DFT results

* HfZrV₂Se₂Te₆ (Pm, No. 6): MVS (remark: another spin order may be lower) magnetic moment 2.70 μB/formula unit
* TiVO₄ (Cmmm, No. 65): DFT-LDA magnetic moment 0.98 μB/formula unit
* W₂IrB₇ (P6̄m2, No. 187): DFT (r2SCAN) magnetic moment 0.00 μB/formula unit
* MnSF (P3m1, No. 156): DFT (r2SCAN) (remark: not the ground state) magnetic moment 4.00 μB/formula unit
* Pt2BeZn (P4/mmm): DFT (r2SCAN) magnetic moment 0.00 μB/formula unit
* Mn₂O₃ (R3̄, No. 148): DFT (r2SCAN) magnetic moment 0.00 μB/formula unit
* Ca₁₆TiSi₇O₃₂ (P1, No. 1): DFT (r2SCAN) magnetic moment 0.00 μB/formula unit
* BaZn₂Sn₂ (P4/nmm, No. 129): r2SCAN+rVV10 magnetic moment 0.00 μB/formula unit
* eta-Mn₃N₂: DFT (PBEsol) (remark: not the ground state) magnetic moment 6.48 μB/formula unit
* KLi₃PbO₄ (I4/m, No. 87): DFT (r2SCAN) magnetic moment 0.00 μB/formula unit
* LiYVWO₆ (R3, No. 146): r2SCAN+U magnetic moment 0.00 μB/formula unit
* Fe₅Si (P3̄m1, No. 164): PBEsol+SOC magnetic moment 9.43 μB/formula unit